compound  symmetry  functional  result
SbSiSe₃  R3̄  r²SCAN+rVV10 and r²SCAN  electron Frohlich coupling 0.590; electron polaron binding 12 meV; electron polaron mass 0.20 m_e; hole Frohlich coupling 1.32; hole polaron binding 29 meV; hole polaron mass 0.94 m_e
Li₈SiO₆ (octalithium silicate)  P6₃cm  r2SCAN  electron Frohlich coupling 2.40; electron polaron binding 214 meV; electron polaron mass 1.0 m_e; mean longitudinal polar phonon 86 meV
MgSr₂SbAs  Cmc2₁  r²SCAN+rVV10 and r²SCAN  electron Frohlich coupling 0.856; electron polaron binding 20 meV; electron polaron mass 0.41 m_e; hole Frohlich coupling 1.07; hole polaron binding 25 meV; hole polaron mass 0.66 m_e
PdK₂C₂  P3̄m1  r2SCAN  electron Frohlich coupling 2.04; electron polaron binding 35 meV; electron polaron mass 0.63 m_e; hole Frohlich coupling 4.30; hole polaron binding 86 meV; mean longitudinal polar phonon 16 meV